DFT results

With r²SCAN+rVV10, we obtain for Li₃AgZn₂In₂Al₂S₁₀ (P1) a volume of the unit cell of 417.0 Å³ and a number of formula units Z of 1.
Calculations on SrZn₂In (F4̄3m) with vdW-DF3-opt2 yield a volume of the unit cell (Z = 4) of 365.8 Å³ and a volume per atom of 22.86 Å³.
Calculations on MgZn₂O₃ (Cm) with vdW-DF-C09 yield a volume of the unit cell (Z = 4) of 286.4 Å³.
Calculations on Ir₂Ni (Cmmm) with GGA-PBEsol yield a volume of the unit cell of 156.0 Å³ and a number of formula units Z of 4.
With HSE, we obtain for CsNaTl₂Be₂F₈ (P3m1) a volume of the unit cell of 232.3 Å³, a number of atoms in the cell of 14 and a volume per atom of 16.59 Å³.
Calculations on Ti₁₆Ru₁₅Ag (Fm3̄m) with r²SCAN yield a volume of the unit cell (Z = 4) of 1862 Å³.
With r²SCAN+U, we obtain for NiPuF₆ (R3̄) a volume of the unit cell (hexagonal axes) of 353.0 Å³ and a number of atoms in the cell of 24.
Calculations on AgCuVO₄ (Pnma) with r²SCAN yield a volume of the unit cell of 333.8 Å³ and a number of formula units Z of 4.
Calculations on Ba4AsI5 (C2/m) with r²SCAN+rVV10 yield a volume of the unit cell (Z = 2) of 950.4 Å³ and a volume per atom of 47.52 Å³.
Calculations on HgBiAsSe (R3m) with r²SCAN yield a volume of the unit cell (hexagonal axes, Z = 3) of 395.5 Å³.
Calculations on BaPb₂Ag₃O₆ (C2/m) with r²SCAN yield a volume of the unit cell of 390.2 Å³, a number of atoms in the cell of 24 and a volume per atom of 16.26 Å³.
Calculations on CdZnSSe (P3m1) with GGA-PBEsol yield a volume of the unit cell of 94.34 Å³ and a number of formula units Z of 1.
Calculations on Rb₄AuBrCl₂ (I4/mmm) with r²SCAN+rVV10 yield a volume of the unit cell of 602.9 Å³ and a number of formula units Z of 2.
Calculations on Pd₂AgGa (P4/mmm) with PET-OMat-S (machine-learned potential) yield a volume of the unit cell (Z = 1) of 62.79 Å³.
Calculations on FePt4Ni4 (I4/mmm) with r²SCAN yield a volume of the unit cell of 233.7 Å³ and a number of formula units Z of 2.
Calculations on TiGeO4 (P63mc) with MACE-MPA-0+D3(BJ) (machine-learned potential) yield a volume of the unit cell (Z = 2) of 274.8 Å³ and a volume per atom of 22.90 Å³.
With r²SCAN, we obtain for Na₂InPS₄ (I4̄2m) a volume of the unit cell (Z = 2) of 395.0 Å³.
Calculations on Pb₂SnS₃ (Pmmn) with MACE-MPA-0 (machine-learned potential) yield a volume of the unit cell of 321.0 Å³ and a number of atoms in the cell of 12.
With PET-OMat-S (machine-learned potential), we obtain for Ta2AsPO10 (C2) a volume of the unit cell (28 atoms) of 391.6 Å³.
Calculations on BaIn₄ (I4/mmm) with GGA-PBE yield a volume of the unit cell of 319.0 Å³ and a number of atoms in the cell of 10.
Calculations on W₃Al (Pm3̄n) with rSCAN yield a volume of the unit cell of 121.2 Å³, a number of formula units Z of 2 and a volume per atom of 15.15 Å³.
With optB86b-vdW, we obtain for SnP₂S₆ (R3) a volume of the unit cell (hexagonal axes, Z = 3) of 609.1 Å³ and a volume per atom of 22.56 Å³.
With r²SCAN+U, we obtain for BaLa₄Co₅O₁₅ (P1̄) a volume of the unit cell of 591.0 Å³ and a number of formula units Z of 2.
With OFR2, we obtain for TaCd (Cmme) a volume of the unit cell of 150.1 Å³ and a number of atoms in the cell of 8.